When La-site Sr (Sr_La) in La4Rh (I4_1/amd) (site fraction 1/24) is calculated with r2SCAN+SOC (remark: doubtful: it includes the strain energy of another functional's geometry), the substitution energy is 0.43 eV.